Calculated properties

Calculations on monoclinic HfVS₄ (hafnium vanadium sulfide) in C2/m, monoclinic with r²SCAN+D3(BJ)+SOC yield a N(E) within ~0.2 eV of E_F of 0.328 states/eV per atom, a maximum local spin moment of 1.240 μ_B and a maximum absolute site-resolved orbital moment m_orb of 0.017 μ_B.